DFT results

Q: What does Stillinger-Weber (force field) give for orthorhombic Cd2HgSSe2 (Cmc21)?
A: The cell volume V is 643.7 Å³ and the number of formula units Z is 4.